LaRuPdSi2 (I-4m2, #119)
functional: r2SCAN
V_zz(La): -5.64 ×10²¹ V/m²
quadrupole asymmetry parameter for lanthanum: 0.00
modulus of the lanthanum nuclear quadrupole coupling e²Qq/h: 28.1 MHz
frequency of the uppermost La NQR line: 6.02 MHz
V_zz(Ru): -5.22 ×10²¹ V/m²
quadrupole asymmetry parameter for ruthenium: 0.00

K2B4O5(OH)4 (Pbcn, #60)
functional: r2SCAN
stiffness matrix element C11: 54.2 GPa
stiffness matrix element C12: 18.0 GPa
stiffness matrix element C13: 26.6 GPa
stiffness matrix element C22: 41.1 GPa
stiffness matrix element C23: 19.2 GPa
stiffness matrix element C33: 75.4 GPa

Sr3Pd7Ga2 (R-3m, #166)
functional: r2SCAN
ρλ along the worst axis: 33.8 ×10⁻¹⁶ Ω m²

Ti2Cu (I4/mmm)
functional: r2SCAN
minimum optical phonon frequency ω_min at the Γ point (imaginary modes negative): 165.4 1/cm
phonon resistivity ρ_ph perpendicular to c at T = 300 K: 25.04 uOhm cm
phonon contribution to the c-axis resistivity at 300 K: 28.08 uOhm cm
total EPC strength λ: 0.295
electron MFP at 300 K: 7.405 nm

Ba6PtIn2O (Fm-3m, #225)
functional: r2SCAN
site-projected magnetic moment of In: 0.39 Bohr magnetons

AuAlS2 (P2/c, #13)
functional: HSE06
average distance d_avg from S to the 4 nearest atoms: 2.398 angstrom

Sc2PdCu (P4/mmm, #123)
functional: r2SCAN
V/N: 17.4 Å³/atom

Tl2PuO2F4 (C2/m, #12)
functional: r²SCAN+U
Tl 6s orbital occupancy per atom: 1.8
mean energy of the filled thallium 6s states measured from the valence band edge: -1.80 eV
Tl 6p orbital occupancy per atom: 0.4
mean energy of the filled thallium 6p states measured from the valence band edge: -2.96 eV
Pu 6d orbital occupancy per atom: 1.5
mean energy of the filled plutonium 6d states measured from the valence band edge: -3.62 eV

Rb2CeNi3S6 (Fmmm, #69)
functional: r2SCAN
theoretical minimum direct band gap: 0.73 eV

ZnSO4 (Cmcm)
functional: r2SCAN
hole mass parallel to the c-axis: 1.8 mₑ
b-axis hole effective mass: 1.9 mₑ
a-axis hole effective mass: 2.0 mₑ

La3TaPd12 (P4/mmm, #123)
functional: r2SCAN
imaginary part of the dielectric constant due to interband transitions at 3 eV: 22
imaginary part of the dielectric constant due to interband transitions at 5 eV: 12

perovskite FeTiO3 (Pnma), (100) surface, ending in 2 O over O, from the bulk band edges
functional: r²SCAN+U
VBM depth below vacuum: 5.39 eV

BaSnSi3O9 (P-6c2), Si on Sn's site
functional: r²SCAN with HSE06 band edges
emission FWHM at 300 K for electron capture in charge state +1: 0.83 eV

CaCu2Al9 (I41/amd, #141)
functional: r2SCAN
real permittivity ε′ at 633 nm: -28
imaginary permittivity ε″ at 633 nm: 27

Fe13Si2 (P-1)
functional: r2SCAN
average Bader volume of Fe: 11.2 Å3
average Bader volume of Si: 13.6 Å3

C4H8N2O6U (C2/c, #15)
functional: r²SCAN+rVV10
E above hull: 283 meV atom⁻¹
atomisation energy per atom: 4.82 eV per atom
mass per unit volume: 3.41 g/cm³
ΔE_f with SOC: -0.904 eV per atom